Calculations on TiGeSe6 [C2/m] with r2SCAN+rVV10 yield an energy above the convex hull of 73 meV per atom, a cohesive energy E_c of 3.68 eV atom⁻¹ and a crystallographic density D_x of 5.25 g/cc.

Calculations on Ba3NpTi2O9 [P-3m1] with r2SCAN+U yield an energy above the convex hull of 18 meV per atom and a crystallographic density D_x of 6.94 g/cc.